hexagonal Ba3MoN3 in #176, (10-10) surface, Ba termination above N by r2SCAN+rVV10 => tensile surface stress averaged over directions 0.7 N/m
hexagonal Y3Mg3AgAu2 in #189, (10-10) surface, half a layer of YMgAg termination above Mg by r2SCAN => tensile surface stress averaged over directions 0.7 N/m
rhombohedral Pt3B2 in #167, (0001) surface, B termination above 3 Pt by r2SCAN => tensile surface stress averaged over directions 2.6 N/m
Sc3Ni4Ge4 in Immm, (100) surface, ending in Sc3Ni4Ge4 over Sc3Ni4Ge4 by r2SCAN => tensile surface stress averaged over directions 1.8 N/m
cotunnite-type SrH2 in Pnma, (100) surface, ending in H over H and Sr by r2SCAN => tensile surface stress averaged over directions 0.5 N/m
monoclinic LaCuTeSe in #14, (112) surface, La2CuTeSe termination above Se by r2SCAN+rVV10 => tensile surface stress averaged over directions 0.0 N/m
orthorhombic SrNiIn4 in #63, (100) surface, SrNiIn4 termination above SrNiIn4 by r2SCAN => tensile surface stress averaged over directions 1.2 N/m
cubic ScMgCo4 in #216, (110) surface, half a layer of Co termination above ScMgCo2 by r2SCAN => tensile surface stress averaged over directions 1.1 N/m
yellow TlI, (111) surface, I termination above Tl by r2SCAN+rVV10 => tensile surface stress averaged over directions 0.0 N/m
monoclinic La2Co2Ga2C in #12, (100) surface, half a layer of C termination above La by r2SCAN => tensile surface stress averaged over directions 0.3 N/m
monoclinic AgCuZrTe3 in #12, (100) surface, Cu termination above Te by r2SCAN+rVV10 => tensile surface stress averaged over directions -0.3 N/m
CuCr2Se4 in Fd-3m, (111) surface, ending in half a plane of Cr over Cu by r2SCAN => tensile surface stress averaged over directions -0.2 N/m